Within DFT-LDA, barite-type BaCrO4 is found to have a unit cell volume of 341.8 Å³, a number of atoms in the cell of 24 and a volume per atom of 14.24 Å³.